r2SCAN gives HfNiGa2 in No. 63 a bare conduction-electron plasma energy E_p of 3.77 eV, a lowest bare plasma energy over all polarisations of 3.19 eV, a lowest-energy plasmon of 16.04 eV, a solar energy absorption of an opaque layer of 47 %, a visible light transmission (VLT) through a 10 nm film of 24 % and a width of the hyperbolic region of 0.00 eV. r2SCAN+rVV10 gives a-TaGeAlOx (Ta:Ge:Al = 58:31:11) (remark: a learned potential made the glass) a Cahill-Pohl minimum thermal conductivity at 300 K of 0.80 W m-1 K-1, a high-temperature limit of the Cahill-Pohl minimum thermal conductivity of 0.87 W m-1 K-1, a longitudinal acoustic velocity of 4.19 km/s and a shear wave velocity of 2.37 km/s. r2SCAN+U+rVV10 gives K2MnBr5 in No. 107 a hole effective mass in the ab plane of 1.1 m₀ and a c-axis hole effective mass of 1.4 m₀. r2SCAN predicts that Sc3CrO6 in No. 148 has a site-resolved spin magnetic moment of Cr of 2.43 Bohr magnetons. rSCAN gives NbRuCo4 in No. 216 ((111) biaxial strain, ε = -0.75%) a total magnetic moment per atom of 1.20 μB per atom. r2SCAN predicts that LaV2O6(IO3) in No. 57 has a hull distance of 0.0 meV/atom, a cohesive energy of 5.34 eV atom⁻¹, a density of 4.49 g/cc and a SOC-corrected formation energy of -2.255 eV atom⁻¹. r2SCAN predicts that Ca2RhVO6 in No. 14 has a hull distance of 62 meV/atom, a cohesive energy of 5.65 eV atom⁻¹ and a density of 5.03 g/cc. HSE06 gives substitutional F on the Se site (FSe) in In2TeSe4 in No. 87 a (-1/+1) defect level above the top of the valence band of 1.33 eV and a (-1/+1) defect level below the bottom of the conduction band of 0.72 eV. HSE06+SOC predicts that conduction-band electrons in Sr3BiN in No. 221 has an absolute Seebeck coefficient S(T = 600 K) at doping level N = 1e+18 cm⁻³ of -491 μV/K, an absolute Seebeck coefficient S(T = 600 K) at doping level N = 1e+19 cm⁻³ of -305 μV/K and an absolute Seebeck coefficient S(T = 600 K) at doping level N = 1e+20 cm⁻³ of -137 μV/K. r2SCAN gives NiRh2Pt in No. 123 a L* value of 90, a CIELAB a* of 1, a b* (CIELAB color) of 2 and a CIELAB chroma of 2. Boltzmann equation in PET-MAD, on a structure that the potential relaxed and DFT didn't predicts that MgIn2GeN4 in No. 121 (temperature: 300, grain: 20) has a ratio of coherences' conductivity κ_C to total lattice thermal conductivity at 300 K (Boltzmann equation, machine-learned force field) of 0.00 %, a 4ph share of the total scattering rate of heat-carrying phonons at 300 K (phonon BTE with an ML potential) of 4.0 %, a thermal-conductivity-weighted median phonon mean free path at 300 K from the BTE with a machine-learning interatomic potential of 251.8 nm, an aa component of the lattice thermal conductivity tensor at 300 K (phonon Boltzmann equation, ML interatomic potential) of 60.43 W m-1 K-1, a lattice thermal conductivity along the b axis at 300 K from the Boltzmann transport equation with a machine-learning potential of 60.43 W m-1 K-1 and a lattice contribution to the c-axis thermal conductivity at 300 K from Boltzmann transport theory with a machine learning potential (MLP) of 53.91 W m-1 K-1. r2SCAN gives NbMoGe2 in No. 44 a density of 8.163 g/cc, a ⟨d_NN⟩ of 2.571 angstrom, an a of 3.352 angstrom, a cell parameter along the b axis of 3.512 angstrom, a c of 11.55 angstrom and an average distance from the Ge site to its 6 nearest neighbors of 2.601 angstrom. r2SCAN gives Fe6GaSi in P4/mmm an Im ε_inter at ħω = 3 eV of 13 and an Im ε_inter at ħω = 5 eV of 7.0. PBEsol gives Ba2CoB2O6 in No. 166 ((0001) biaxial strain, ε = +1.2%) a calculated VBM–CBM gap of 0.00 eV. r2SCAN+D3 predicts that CsGdZnTe3 in No. 63 (remark: in its own antiferromagnetic order) has a total magnetic moment per atom of 0.00 μB per atom. r2SCAN with HSE06 band edges predicts that substitutional Fe on the Be site (FeBe) in BeCN2 in No. 119 (remark: further charges may be stable) has a (0/+1) defect level above the top of the valence band of 1.27 eV, a (0/+1) defect level below the bottom of the conduction band of 3.73 eV, a (-1/0) defect level above the top of the valence band of 3.44 eV, a (-1/0) defect level below the bottom of the conduction band of 1.57 eV, a (-2/-1) defect level above the top of the valence band of 4.72 eV and a (-2/-1) defect level below the bottom of the conduction band of 0.28 eV. r2SCAN with HSE06 band edges predicts that interstitial N (N_i) in InGa3N4 in No. 156 (reservoirs: phases into which the host would decompose) has a defect formation enthalpy with the Fermi energy at midgap of 3.59 eV. r2SCAN+U predicts that CH3CeO7S in P41 has a total magnetic moment per atom of 0.08 μB per atom. r2SCAN gives Ca2MnCrN4 in No. 59 a Mn 3d orbital occupancy per atom of 5.3, a centroid of the occupied Mn 3d PDOS (E_F = 0) of -3.15 eV, a Cr 3d orbital occupancy per atom of 4.3, a centroid of the occupied Cr 3d PDOS (E_F = 0) of -4.60 eV, a N 2p orbital occupancy per atom of 4.3 and a centroid of the occupied N 2p PDOS (E_F = 0) of -3.77 eV. r2SCAN gives PdNiGe in P4/nmm (-0.75% biaxial strain in the (110) plane) an a of 3.608 angstrom, a c of 6.167 angstrom, a density of 9.834 g/cc, a ⟨d_NN⟩ of 2.381 angstrom, a minimum first-shell distance around Pd of 2.445 angstrom and a maximum first-shell bond length around palladium of 3.100 angstrom. Measurements on unstrained PdNiGe (PbFCl type, P4/nmm) find a = 3.595, c = 6.272 Å (X-ray diffraction) and a density of 9.74 g/cm³ (X-ray density, X-ray diffraction). r2SCAN gives CaMg2OsH8 in No. 164 a ΔH_f of -0.47 eV atom⁻¹. r2SCAN+rVV10 gives amorphous aluminum zirconium oxide (Zr/(Al+Zr) = 0.23) (remark: a learned potential made the glass) an average Born dynamical charge of aluminum of 2.87 e, an average Born dynamical charge of oxygen of -2.04 e and an average Born dynamical charge of zirconium of 4.67 e. r2SCAN gives EuC2O2N2 in No. 161 a density of states effective mass for electrons of 4.5 m₀, a CB effective density of states at 300 K of 2.4e+20 cm⁻³, a splitting between the lowest CB and the next like-spin CB of 0.00 eV, an energy of the opposite-spin conduction band minimum above the CBM of 0.13 eV, an effective hole mass for density of states calculations of 47 m₀ and an effective density of states for holes at T = 300 K of 8.1e+21 cm⁻³. r2SCAN+U gives ZnNi3O7 in No. 148 a V_zz(Zn) of -1.15 ×10²¹ V/m², an asymmetry parameter of the electric field gradient at Zn of 0.00, an abs(C_Q) for Zn of 3.39 MHz, a max. NQR freq. (Zn) of 1.02 MHz, a V_zz(Ni) of -1.38 ×10²¹ V/m² and an asymmetry parameter of the electric field gradient at Ni of 0.53. r2SCAN+SOC gives conduction-band electrons in YAgSn in No. 186 (remark: The undoped crystal's own electrons and holes change the coefficient by 10 μV/K or more up to 10²¹ per cm³ at 300 K, up to 10²¹ at 600 K and up to 10²¹ at 900 K, and the second set's often at heavier doping and lower temperature too. Those values hang on the overlap, and on giving electrons and holes the same relaxation time. r2SCAN can close a real gap. HSE06 gives these bands no gap) a maximum PF/τ at 300 K of 2.0 ×10¹⁰ W/(m K² s), a maximum PF/τ at 600 K of 7.4 ×10¹⁰ W/(m K² s) and a maximum PF/τ at 900 K of 13 ×10¹⁰ W/(m K² s). rSCAN predicts that Tl2PdHgCl6 in No. 12 (remark: doubtful) has a m_e* of 1.98 m₀. r2SCAN+rVV10 predicts that Tl5BrCl4 in No. 166 has a m_e* of 0.35 m₀. r2SCAN gives the 121Sb Mössbauer spectrum of Ba2Pd6Sb in C2/m a Sb isomer shift δ (vs. InSb) of 1.55 mm/s, a quadrupole coupling eQV_zz at the Sb site of 0.98 mm/s, a V_zz(Sb) of -2.23 ×10²¹ V/m² and an asymmetry parameter of the electric field gradient at Sb of 0.72. PET-OMat-S (machine-learned potential) gives a neutral Ag monovacancy (VAg) in Au5AgGa in No. 123 (28-atom supercell, elemental reference states) an E_form of 0.57 eV. r2SCAN predicts that CaMg3Ge2 in No. 12 has a ΔH_f of -0.41 eV atom⁻¹. r2SCAN with HSE06 band edges predicts that interstitial Al (Al_i) in La3AlO6 in No. 36 (remark: further charges may be stable) has a zero-phonon line energy E_ZPL for capture of a hole by the defect with charge +1 of 4.13 eV, a reorganisation energy λ for hole capture by a centre of charge +1 of 1.24 eV, an average phonon energy ⟨ħω⟩ for hole trapping at a defect of charge +1 of 63 meV, a ΔE_b (classical, nonradiative hole capture, q = +1) of 1.69 eV, a PL band maximum ħω_max for radiative capture of a VBM hole in charge state +1 of 2.89 eV and an emission bandwidth at 300 K for hole capture by a center of charge +1 of 0.72 eV. HSE06 predicts that a (110)-oriented surface of Ca2V3O8 in No. 12 (O-terminated, with O and CaV beneath, from the bulk band edges) has a surface electron affinity (EA) of 3.51 eV.